First-principles data

* W-Pd-Pt-Ni compound W₂PdPtNi₂ [P4mm]: PBEsol unit cell volume 81.19 Å³, number of formula units Z 1
* Al3Ga3N2P3As [Cm]: PET-OMat-S+D3(BJ) (machine-learned potential) unit cell volume (24 atoms) 407.0 Å³
* Ho-Ir compound Ho₃Ir [Pnma]: r2SCAN unit cell volume 417.9 Å³, number of formula units Z 4
* Ca₃NF₃ [P2₁/m]: PET-MAD-S 1.6 (machine-learned potential) unit cell volume (14 atoms) 213.0 Å³
* MnFe₄B₂P [I4/mcm]: r2SCAN unit cell volume (32 atoms) 312.0 Å³
* Sr2BiH [P4/nmm]: r²SCAN+rVV10 unit cell volume 222.2 Å³, number of atoms in the cell 8
* CdIn₂SeTe₃ [P1]: r2SCAN unit cell volume (7 atoms) 242.6 Å³
* barium calcium niobium selenide (Ba₂CaNbSe₆) [C2/m]: SevenNet-0 (machine-learned potential) unit cell volume (20 atoms) 604.2 Å³
* Co-Pd compound CoPd₇ [I4/mmm]: r2SCAN unit cell volume (16 atoms) 233.6 Å³
* GaAl₆P₂As₅ [R3m]: PBEsol unit cell volume (hexagonal axes) 928.3 Å³, number of atoms in the cell 42
* titanium dibromide [Fm3̄m]: SevenNet-l3i5 (machine-learned potential) unit cell volume 306.8 Å³, number of atoms in the cell 12
* NbMoS4 [P-6m2]: LDA unit cell volume 105.6 Å³, number of formula units Z 1
* Fe-Pd-Ni compound Fe₂PdNi [P4/mmm]: PBEsol unit cell volume (Z = 1) 48.04 Å³, volume per atom 12.01 Å³
* MgZn7 [P-6m2]: PBEsol unit cell volume 117.4 Å³, number of formula units Z 1
* As₂Te₂Se [R3̄m]: rev-vdW-DF2 unit cell volume (hexagonal axes) 400.1 Å³, number of formula units Z 3, volume per atom 26.67 Å³
* sodium silver antimonide (Na₃Ag₃Sb₂) [R3̄m]: PBEsol unit cell volume (hexagonal axes, 24 atoms) 599.1 Å³, volume per atom 24.96 Å³
* Ru-Cu-Al compound RuCuAl [I4mm]: HSE06 unit cell volume 78.32 Å³, number of atoms in the cell 6
* aluminum hafnium oxide (Al₂Hf₂O₇) [C2/m]: PBEsol unit cell volume 266.9 Å³, number of atoms in the cell 22
* nickel indium bismuth antimonide (Ni₆In₂BiSb) [P6̄m2]: r2SCAN unit cell volume 158.2 Å³, number of formula units Z 1
* graphite (C) [P63/mmc]: r²SCAN+rVV10 unit cell volume 34.88 Å³, number of atoms in the cell 4, volume per atom 8.721 Å³
* Rh-Al compound RhAl₂ [Fm3̄m]: WC unit cell volume 198.8 Å³, number of atoms in the cell 12
* CuGeAsS [Pca2₁]: r2SCAN unit cell volume 321.1 Å³, number of atoms in the cell 16
* Ag2Au3 [P4/m]: r2SCAN unit cell volume 174.0 Å³, number of formula units Z 2
* Zn-Co-Al compound ZnCo₃Al₂ [P4/mmm]: PET-OMat-S (machine-learned potential) unit cell volume (Z = 1) 70.03 Å³
* manganese cadmium telluride (MnCd₃Te₄) [P4̄3m]: HSE06 (remark: not the ground state) unit cell volume 277.0 Å³, number of atoms in the cell 8
* skippenite (Bi2Se2Te) [R-3m]: PBE+D3(BJ) unit cell volume (hexagonal axes, Z = 3) 448.2 Å³
* tantalum niobium nitride (Ta₂NbN₃) [P6̄m2]: r2SCAN unit cell volume (6 atoms) 64.80 Å³
* Cu2CdHfSe4 [Fmm2]: r2SCAN unit cell volume 779.2 Å³, number of atoms in the cell 32
* cesium hexafluoroscandate [I4/m]: r2SCAN unit cell volume (Z = 2) 438.2 Å³, volume per atom 21.91 Å³
* B₄N₄Se₃ [P2]: r2SCAN unit cell volume 184.4 Å³, number of atoms in the cell 11
* Ni-Al compound NiAl₇ [Cmmm]: PBE unit cell volume (Z = 2) 247.3 Å³
* cadmium zinc selenide (CdZn₃Se₄) [Pmm2]: PBEsol unit cell volume 189.4 Å³, number of formula units Z 1, volume per atom 23.67 Å³